r2SCAN run on cubic TaVWRu intermetallic [F-43m] finished: energy above hull = 72 meV/atom, cohesive energy = 6.96 eV/atom, states at Fermi level = 0.31 per eV per atom, unenhanced Sommerfeld coefficient = 2.88 mJ/(mol K²), density = 14.21 g/cm³, formation energy with spin-orbit coupling = -0.227 eV/atom